Computed values

With r2SCAN, we obtain for rhombohedral Ca$_{2}$MgAl$_{3}$ (R$\bar{3}$m) a stiffness matrix element C$_{11}$ of 104 GPa, a stiffness matrix element C$_{12}$ of 28.8 GPa, a stiffness matrix element C$_{13}$ of 19.5 GPa, a stiffness matrix element C$_{33}$ of 118 GPa, a stiffness matrix element C$_{44}$ of 38.6 GPa and a stiffness matrix element C$_{14}$ of 2.0 GPa.

With HSE06 with spin–orbit coupling, we obtain for mobile holes (h⁺) in orthorhombic Ca$_{2}$TiO$_{4}$ (Pnma) a Seebeck coefficient (1e+18 cm⁻³ doping, 600 K) of 749 μV K⁻¹, a Seebeck coefficient (1e+19 cm⁻³ doping, 600 K) of 551 μV K⁻¹, a Seebeck coefficient (1e+20 cm⁻³ doping, 600 K) of 352 μV K⁻¹ and a Seebeck coefficient (1e+21 cm⁻³ doping, 600 K) of 157 μV K⁻¹.

With r²SCAN+rVV10, we obtain for La6Sb5S (C2/m) an average Bader volume of La of 24.3 Å³, an average Bader volume of Sb of 43.9 Å³ and an average Bader volume of S of 33.3 Å³.

Calculations on trigonal Ge$_{2}$Sb$_{2}$Se$_{5}$ (P$\bar{3}$m1) with r²SCAN+rVV10 yield a B$_{0}$ of 41 GPa.

With r2SCAN, we obtain for tetragonal La$_{2}$ZnGa$_{7}$ (P$\bar{4}$m2) a 450 nm reflectance of 61 %, a 550 nm reflectance of 61 %, a 633 nm reflectance of 62 % and a 650 nm reflectance of 63 %.

With HSE06, we obtain for Hf4Mo (Fmmm) a computed E$_{gap}$ of 0.0 eV.

Calculations on trigonal ZrCrGaC (P3m1) with r²SCAN+rVV10 yield a volume per atom of 14 Å³/atom.

Calculations on cubic HfSiO$_{4}$ (F$\bar{4}$3m) (-2.4% axial strain in the [110] direction) with HSE06 yield a computed E$_{gap}$ of 6.2 eV. In experiments on unstrained HfSiO4 (amorphous), the band gap is 6.0 eV.

Calculations on the trigonal SiO$_{2}$(01$\bar{1}$1)/cubic SrTe(100) interface with r²SCAN+rVV10 with HSE06 band edges yield a VBO (film relative to the substrate) of -3.97 eV and a CBO (film relative to the substrate) of 1.70 eV.

Calculations on hexagonal Mg$_{2}$Cr$_{3}$O$_{8}$ (P6$_{3}$mc) with r²SCAN+U yield a saturation magnetic polarisation J$_{s}$ of 0.52 T.

With r²SCAN+rVV10, we obtain for orthorhombic K$_{2}$MnS$_{2}$ (Ibam) (evaluated at temperature T = 300 K) a κ-weighted median phonon group velocity for transport along the least conductive direction of 1.5 km s⁻¹ and a median τ of heat-carrying phonons along the direction of lowest κ of 7.6 ps.

With r2SCAN, we obtain for Mn2Co2NiRhAl2 (P-4m2) an unscreened free-electron (Drude) plasma energy of 3.69 eV, a minimum unscreened plasma energy over polarizations of 3.63 eV, a lowest plasmon excitation energy of 16.81 eV, a solar absorptance α$_{s}$ (opaque) of 49 %, a visible light transmittance of a 10 nm film of 20 % and a width of the energy range where the principal components of Re ε differ in sign of 0.00 eV.

With an optimally tuned hybrid with spin-orbit coupling, we obtain for chalcopyrite AgAlTe$_{2}$ a computed E$_{gap}$ of 2.3 eV. When AgAlTe2 (I-42d) is measured, the band gap is 2.27 eV (chalcopyrite, direct).

With r²SCAN+rVV10, we obtain for Eu5In2Sb6 (Pbam) a volume per atom of 32 Å³/atom.

Calculations on the monoclinic Te$_{2}$O$_{5}$(10$\bar{1}$)/SiC(110) [F$\bar{4}$3m] interface with r²SCAN+rVV10 with HSE06 band edges yield a VBO (film relative to the substrate) of -0.898 eV and a CBO (film relative to the substrate) of 0.213 eV.

With r²SCAN+rVV10, we obtain for a tetragonal NaMgAs(001)/trigonal MgI$_{2}$(0001) junction an ideal work of separation (W$_{sep}$) of 0.186 J/m^2, a closest atomic contact across the interface of 3.16 angstrom and a dipole potential step across the interface of 0.0209 eV.